DFT results

r²SCAN gives Hf2Ni12P7 (P-6) a density of 8.66 g/cm^3, an energy above the lowest-energy combination of other phases of -18 meV/atom, a cohesive energy of 5.13 eV atom⁻¹ and a DOS at E_F of 0.33 per eV per atom.
r²SCAN predicts that WNiP2 (P63/mmc) has a density of 9.41 g/cm^3, an energy above the lowest-energy combination of other phases of -49 meV/atom, a cohesive energy of 5.36 eV atom⁻¹ and a DOS at E_F of 0.24 per eV per atom.